DFT results

We ran r2SCAN on the (100) facet of keatite (SiO$_2$) (#96) (O-terminated, with Si and O beneath) and found that its surface energy per unit area is 2.13 J/m^2. As measured, SiO2 (phase not stated) has a mean surface energy of 0.287 J/m².
When Sc$_3$Ni$_2$In$_3$(21-31) surface (#189) (NSP calculation) is calculated with r2SCAN, the surface energy per unit area is 1.36 J/m^2.
When Ti$_3$CuO(130) surface (#63) is calculated with r2SCAN, the surface energy per unit area is 1.86 J/m^2.
We ran r2SCAN on CuGeF$_6$(010) surface (#2) (F-terminated, with 2 F beneath) and found that its surface energy per unit area is 0.22 J/m^2.
We ran r2SCAN on NaCuTe(113) surface (#129) and found that its surface energy per unit area is 0.27 J/m^2.
We ran r2SCAN on Zr$_4$CuGa(101) surface (#124) (film thickness 6.1 Å) and found that its surface energy per unit area is 1.76 J/m^2.
We ran PBEsol on the (10-10) surface of Y3PdAl5 (P-62m) (12.1 Å film) and found that its surface energy per unit area is 1.56 J/m^2.
We ran r2SCAN on Mn$_7$Al$_{17}$O$_{32}$(210) surface (#215) and found that its surface energy per unit area is 1.53 J/m^2.